Computed values

- Be2RuNi (Fm-3m), spin-orbit: if heavy: anisotropic Eliashberg theory in r2SCAN r2SCAN superconducting critical temperature from the anisotropic Eliashberg equations with any spin–orbit coupling (SOC) correction applied 1.6 K